Calculated properties

Calculations on F-43m AlAs(100) on P-3m1 MgBe2N2(10-11) with r²SCAN+rVV10 with HSE06 band edges yield a valence band lineup (AlAs measured from MgBe2N2) of 1.07 eV and a conduction band lineup (AlAs measured from MgBe2N2) of -2.38 eV.

With r²SCAN+rVV10 with HSE06 band edges, we obtain for P-4m2 InGaAs2(100) [zincblende (110)] on Pca21 ZrO2(110) a valence band lineup (InGaAs2 measured from ZrO2) of 2.91 eV and a conduction band lineup (InGaAs2 measured from ZrO2) of -2.03 eV.

Calculations on Cu2S(102) (P43212) on InSe(0001) (P-6m2) with r²SCAN+rVV10 with HSE06 band edges yield a valence band lineup (Cu2S measured from InSe) of 0.715 eV and a conduction band lineup (Cu2S measured from InSe) of 0.931 eV.

Calculations on SnSb2Te4(0001) (R-3m) on Si(111) (Fd-3m) with r²SCAN+rVV10 with HSE06 band edges yield a valence band lineup (SnSb2Te4 measured from Si) of 0.356 eV and a conduction band lineup (SnSb2Te4 measured from Si) of -0.542 eV.

Calculations on SrTe(100) (Fm-3m) on Si(111) (Fd-3m) with r²SCAN+rVV10 with HSE06 band edges yield a valence band lineup (SrTe measured from Si) of -1.25 eV and a conduction band lineup (SrTe measured from Si) of -0.168 eV.

With r²SCAN+rVV10 with HSE06 band edges, we obtain for Li2CN2(213) (I4/mmm) on GaN(110) (F-43m) a valence band lineup (Li2CN2 measured from GaN) of -0.31 eV and a conduction band lineup (Li2CN2 measured from GaN) of 1.60 eV.

Calculations on Fm-3m KF(100) on P4mm BaTiO3(100) with r²SCAN+rVV10 with HSE06 band edges yield a valence band lineup (KF measured from BaTiO3) of -3.08 eV and a conduction band lineup (KF measured from BaTiO3) of 2.04 eV.

Calculations on Ar(111) (Fm-3m) on WSe2(0001) (P63/mmc) with r²SCAN+rVV10 with HSE06 band edges yield a valence band lineup (Ar measured from WSe2) of -5.86 eV and a conduction band lineup (Ar measured from WSe2) of 3.13 eV.